Simulation summary

crystal & space group & case & theory & remark & result \\
\hline
In1 Si1 Te3 & P3̄1m, No. 162 & Br substitutional on Te (Br_Te), under the most favorable growth conditions for the defect & r2SCAN+rVV10 with HSE06 band edges & further charges may be stable & E_form at the VBM (q = +1) -0.25 eV; E_form at the VBM (q = 0) 0.69 eV \\
cubic Sc2O3 & Ia-3 & N on O's site, in the growth that favours it most & r2SCAN with HSE06 band edges & further charges may be stable & E_form at the VBM (q = +3) -1.88 eV; E_form at the VBM (q = +2) -0.88 eV; E_form at the VBM (q = +1) 0.80 eV; E_form at the VBM (q = 0) 2.39 eV; E_form at the VBM (q = -1) 4.54 eV \\
magnesium zinc oxide (Mg₃ZnO₄) & P4/mmm, No. 123 & Mg interstitial (Mgᵢ), under the most favorable growth conditions for the defect & r2SCAN with HSE06 band edges & further charges may be stable & E_form at the VBM (q = +2) 2.01 eV \\
magnesium zinc sulfide (MgZn₃S₄) & I4̄2m, No. 121 & Li substitutional on Mg (Li_Mg), under the most favorable growth conditions for the defect & r2SCAN with HSE06 band edges & - & E_form at the VBM (q = +1) 0.84 eV; E_form at the VBM (q = 0) 1.06 eV; E_form at the VBM (q = -1) 1.69 eV \\
B1 MgO & - & Zn interstitial defect (Znᵢ), under the most favorable growth conditions for the defect & r2SCAN with HSE06 band edges & further charges may be stable & E_form at the VBM (q = +1) 6.08 eV; E_form at the VBM (q = 0) 11.71 eV \\
copper indium gallium sulfide (Cu₂InGaS₄) & I4̄, No. 82 & H interstitial defect (Hᵢ), under the most favorable growth conditions for the defect & r2SCAN with HSE06 band edges & - & E_form at the VBM (q = +1) 0.86 eV; E_form at the VBM (q = 0) 2.30 eV; E_form at the VBM (q = -1) 3.35 eV \\
Ba1 K1 O7 Si2 Y1 & P2₁/c, No. 14 & O vacancy defect (Vac_O), crystallographic site 4e at (0.18, 0.7, 0.76), synthesis conditions most favoring the defect & r2SCAN with HSE06 band edges & further charges may be stable & E_form at the VBM (q = +2) -4.86 eV; E_form at the VBM (q = +1) -1.64 eV; E_form at the VBM (q = 0) 0.69 eV \\
alpha-CaSiN₂ & - & N-on-Si antisite (N_Si), 8c position, (x, y, z) = (0.23, 0.52, 0.81), growth chemical potentials minimizing the defect's E_form & r2SCAN with HSE06 band edges & further charges may be stable & E_form at the VBM (q = +1) 5.75 eV; E_form at the VBM (q = 0) 7.64 eV; E_form at the VBM (q = -1) 9.38 eV; E_form at the VBM (q = -2) 11.98 eV; E_form at the VBM (q = -3) 15.02 eV \\
barium hafnium fluoride (Ba₃HfF₁₀) & Cmcm, No. 63 & Hf interstitial (Hfᵢ), under the most favorable growth conditions for the defect & r2SCAN with HSE06 band edges & - & E_form at the VBM (q = +3) -13.90 eV; E_form at the VBM (q = +2) -8.70 eV; E_form at the VBM (q = +1) -2.05 eV; E_form at the VBM (q = -1) 14.64 eV \\
LuBiO3 & C2/c & Sn on Bi's site, in the growth that favours it most & r2SCAN with HSE06 band edges & - & E_form at the VBM (q = 0) 1.99 eV; E_form at the VBM (q = -1) 4.04 eV \\
S2 Si1 & P2₁/c, No. 14 & As substitutional on Si (As_Si), under the most favorable growth conditions for the defect & r2SCAN+rVV10 with HSE06 band edges & - & E_form at the VBM (q = +1) -0.61 eV; E_form at the VBM (q = 0) 1.08 eV; E_form at the VBM (q = -1) 3.20 eV \\
monoclinic LaTaO4 & P21/c & interstitial Ta, in the growth that favours it most & r2SCAN with HSE06 band edges & further charges may be stable & E_form at the VBM (q = +5) -15.95 eV; E_form at the VBM (q = +4) -12.00 eV; E_form at the VBM (q = +3) -8.16 eV; E_form at the VBM (q = +2) -3.98 eV \\